Compound  Method  ΔEf [eV per atom]
antiperovskite Ni3InN  r2SCAN+rVV10  -0.17